Computed values

r2SCAN meta-GGA predicts that AuSc$_{3}$N [Pm-3m] has an energy above hull (E$_{hull}$) of 44 meV/atom, a cohesive energy of the solid of 5.35 eV per atom, a total DOS at the Fermi energy of 1.21 per eV per atom, a bare electronic specific heat coefficient γ of 14.25 mJ/(mol K²), a calculated density of 6.82 g/cm³ and a DFT+SOC formation energy of -1.312 eV per atom. As measured, Hf (P63/mmc) has a cohesive energy of 620.1 kJ/mol (enthalpy of atomisation at 298 K). As measured, Hf (hcp, P63/mmc) has a density of 13.3 g/cm³ (298 K). As measured, Hf (hex, P63/mmc) has a Sommerfeld coefficient of 2.16 mJ/(mol K²). r2SCAN meta-GGA predicts that Hf [Fmm2] has an energy above hull (E$_{hull}$) of 86 meV/atom, a cohesive energy of the solid of 6.28 eV per atom, a total DOS at the Fermi energy of 1.23 per eV per atom, a bare electronic specific heat coefficient γ of 2.90 mJ/(mol K²), a calculated density of 13.21 g/cm³ and a DFT+SOC formation energy of 0.086 eV per atom.